amorphous Si23As18Se41Te18 by r2SCAN+rVV10 (remark: a learned potential made the glass) → harmonic heat capacity (500 K) 0.320 J/(g K), harmonic heat capacity (600 K) 0.323 J/(g K)
a-Ge₂₀Te₂₁Se₅₉ by r2SCAN+rVV10 (remark: a learned potential made the glass) → harmonic heat capacity (500 K) 0.278 J/(g K), harmonic heat capacity (600 K) 0.280 J/(g K)
amorphous C65H35 at 1.858 g/cm³ by r2SCAN+rVV10 (remark: a learned potential made the glass) → harmonic heat capacity (500 K) 1.60 J/(g K), harmonic heat capacity (600 K) 1.83 J/(g K)
amorphous 47.3MgO·21.2Al₂O₃·31.5SiO₂ by r2SCAN+rVV10 (remark: a learned potential made the glass) → harmonic heat capacity (500 K) 1.03 J/(g K), harmonic heat capacity (600 K) 1.08 J/(g K)
a-Sb₄₇Te₅₃ by r2SCAN+rVV10 (remark: a learned potential made the glass) → harmonic heat capacity (500 K) 0.198 J/(g K), harmonic heat capacity (600 K) 0.199 J/(g K)
amorphous Sn64Zn25Ge11 oxide by r2SCAN+rVV10 (remark: a learned potential made the glass) → harmonic heat capacity (500 K) 0.477 J/(g K), harmonic heat capacity (600 K) 0.493 J/(g K)
amorphous 49ZnO·22GeO₂·17HfO₂·12SnO₂ by r2SCAN+rVV10 (remark: a learned potential made the glass) → harmonic heat capacity (100 K) 0.183 J/(g K), harmonic heat capacity (150 K) 0.265 J/(g K), harmonic heat capacity (200 K) 0.327 J/(g K), harmonic heat capacity (250 K) 0.374 J/(g K), harmonic heat capacity (300 K) 0.409 J/(g K), harmonic heat capacity (400 K) 0.453 J/(g K)
a-Hf₀.₄₆Al₀.₄₄La₀.₀₅Si₀.₀₅O₁.₆₂₇N₀.₀₈₆ by r2SCAN+rVV10 (remark: a learned potential made the glass) → harmonic heat capacity (100 K) 0.137 J/(g K), harmonic heat capacity (150 K) 0.214 J/(g K), harmonic heat capacity (200 K) 0.278 J/(g K), harmonic heat capacity (250 K) 0.329 J/(g K), harmonic heat capacity (300 K) 0.368 J/(g K), harmonic heat capacity (400 K) 0.420 J/(g K)
amorphous Zn75Sn20In5 oxide by r2SCAN+rVV10 (remark: a learned potential made the glass) → harmonic heat capacity (100 K) 0.209 J/(g K), harmonic heat capacity (150 K) 0.299 J/(g K), harmonic heat capacity (200 K) 0.366 J/(g K), harmonic heat capacity (250 K) 0.415 J/(g K), harmonic heat capacity (300 K) 0.450 J/(g K), harmonic heat capacity (400 K) 0.492 J/(g K)
amorphous 62.4ZrO₂·15.6La₂O₃·22TiO₂ by r2SCAN+rVV10 (remark: a learned potential made the glass) → harmonic heat capacity (100 K) 0.182 J/(g K), harmonic heat capacity (150 K) 0.277 J/(g K), harmonic heat capacity (200 K) 0.350 J/(g K), harmonic heat capacity (250 K) 0.402 J/(g K), harmonic heat capacity (300 K) 0.439 J/(g K), harmonic heat capacity (400 K) 0.486 J/(g K)
amorphous 47.6Ta₂O₅·42.9Bi₂O₃·9.5GeO₂ by r2SCAN+rVV10 (remark: a learned potential made the glass) → harmonic heat capacity (100 K) 0.131 J/(g K), harmonic heat capacity (150 K) 0.180 J/(g K), harmonic heat capacity (200 K) 0.217 J/(g K), harmonic heat capacity (250 K) 0.245 J/(g K), harmonic heat capacity (300 K) 0.266 J/(g K), harmonic heat capacity (400 K) 0.292 J/(g K)
amorphous Hf62Ti38 oxide by r2SCAN+rVV10 (remark: a learned potential made the glass) → harmonic heat capacity (500 K) 0.412 J/(g K), harmonic heat capacity (600 K) 0.426 J/(g K)